First-principles data

Crystal  Symmetry  Method  Result
Pt2Co2SiTi3  #6  PET-OMat-S (machine-learned potential)  conventional cell volume 114.3 Å³; number of formula units Z 1; volume per atom 14.29 Å³
CaLi2Zn2  #139  AM05  volume of the unit cell (Z = 2) 199.8 Å³
PbF4 (lead tetrafluoride)  #141  r2SCAN  unit cell volume (20 atoms) 264.5 Å³
Zr3Rh4Zn  #166  r2SCAN  unit cell volume (hexagonal axes, 24 atoms) 400.6 Å³
ZrPd  #63  vdW-DF2  cell volume 165.1 Å³; number of atoms in the cell 8; volume per atom 20.64 Å³
Ra2PdTeO6  Fm-3m  HSE06  unit cell volume 587.6 Å³; number of atoms in the cell 40; volume per atom 14.69 Å³
Ba2STe  #166  r2SCAN  volume of the conventional unit cell (hexagonal axes) 458.9 Å³; number of formula units Z 3
Hg2Ga2O5  R3m  HSE12  volume of the unit cell (hexagonal axes) 342.7 Å³; number of formula units Z 3